monoclinic Bi3Ga2Te3Br9 in Cm by r2SCAN+D4 => conventional cell volume 1230 Å³, number of atoms in the cell 34, volume per atom 36.17 Å³
trigonal Ni2Al2Ge in P-3m1 by HSE06 hybrid DFT => conventional cell volume 67.45 Å³, number of atoms in the cell 5, volume per atom 13.49 Å³
defect chalcopyrite HgIn2Te4 by r2SCAN meta-GGA => conventional cell volume (Z = 2) 507.6 Å³, volume per atom 36.26 Å³
YScNiZn in F-43m by r2SCAN meta-GGA => conventional cell volume (Z = 4) 302.6 Å³
orthorhombic CaPd2PH in Cmcm by r2SCAN+rVV10 => conventional cell volume (Z = 4) 291.0 Å³, volume per atom 14.55 Å³
cubic Cs3SO4H in P-43m by AM05 => conventional cell volume 217.3 Å³, number of atoms in the cell 9
hexagonal BP in P63/mmc by DFT-LDA => conventional cell volume 61.81 Å³, number of formula units Z 2
trigonal WMoS3Te in P3m1 by rVV10 => conventional cell volume 121.8 Å³, number of formula units Z 1
fluorite-type SrF2 by HSE06 hybrid DFT => conventional cell volume 196.2 Å³, number of atoms in the cell 12
orthorhombic Li2GeS3 in Imm2 by MS-PBEl => conventional cell volume 248.5 Å³, number of formula units Z 2, volume per atom 20.71 Å³
cubic Ta4C3N in Pm-3m by PET-OMAD-S (machine-learned potential) => conventional cell volume 86.57 Å³, number of formula units Z 1, volume per atom 10.82 Å³
orthorhombic ZrTiSi2 in Pmmm by DFT (PBEsol) => conventional cell volume 63.28 Å³, number of formula units Z 1
monoclinic PdUS2 in P21/c by r2SCAN meta-GGA => conventional cell volume (16 atoms) 313.0 Å³, volume per atom 19.56 Å³
pyrochlore Bi2Sn2O7 in Fd-3m by DFT (PBE) => conventional cell volume 1244 Å³, number of formula units Z 8
monoclinic TaTi5C2 in Pm by DFT (PBEsol) => conventional cell volume 114.4 Å³, number of formula units Z 1
Sc3InYN5 in R3m by r2SCAN meta-GGA => conventional cell volume (hexagonal axes, 30 atoms) 368.1 Å³
Ta2CN in Amm2 by vdW-DF-cx => conventional cell volume 280.8 Å³, number of atoms in the cell 24
TlCeIn2I6 in R3 by r2SCAN+U => conventional cell volume (hexagonal axes) 1448 Å³, number of atoms in the cell 30
orthorhombic MnAu2Zn3 in Cmmm by r2SCAN meta-GGA => conventional cell volume (12 atoms) 182.3 Å³, volume per atom 15.19 Å³
rhombohedral Sn5Si3Ge2 in R3m by PET-OMat-S (machine-learned potential) => conventional cell volume (hexagonal axes, 30 atoms) 863.6 Å³
orthorhombic MoAl in Pmma by r2SCAN meta-GGA => conventional cell volume 60.61 Å³, number of formula units Z 2
trigonal BaOsPtO6 in P-31c by MACE-MPA-0 (machine-learned potential) => conventional cell volume (Z = 2) 286.1 Å³, volume per atom 15.89 Å³
cubic UHf3C4 in Pm-3m by r2SCAN meta-GGA => conventional cell volume (Z = 1) 106.0 Å³
tetragonal Hf3In4 in P4/mbm by PET-MAD-S 1.6 (machine-learned potential) => conventional cell volume (14 atoms) 324.0 Å³
Ge3Sn in P-6m2 by r2SCAN meta-GGA => conventional cell volume 206.6 Å³, number of formula units Z 2
Pb2CdSeO6 in Fm-3m by SCAN => conventional cell volume (Z = 4) 520.8 Å³, volume per atom 13.02 Å³
cubic CsO4Cl by RPBE => conventional cell volume (Z = 4) 607.2 Å³, volume per atom 25.30 Å³
rhombohedral LiAlSe2 in R3m by r2SCAN meta-GGA => conventional cell volume (hexagonal axes) 276.4 Å³, number of formula units Z 3, volume per atom 23.04 Å³
tetragonal LiAl3P2Se2 in P-4m2 by r2SCAN meta-GGA => conventional cell volume 173.8 Å³, number of atoms in the cell 8
ScZr3BN3 in Pm-3m by r2SCAN meta-GGA => conventional cell volume 99.92 Å³, number of atoms in the cell 8
triclinic Ag2AlGaCl2Br6 in P1 by r2SCAN meta-GGA => conventional cell volume (12 atoms) 382.9 Å³
tetragonal Re2AgGa in P4/mmm by DFT (PBEsol) => conventional cell volume (Z = 1) 58.84 Å³